Calculated properties

Formula; Space group; Theory; Distance to the next valence band of its spin [eV]
TlFeW2O8; P-3m1; r2SCAN+U; 0.00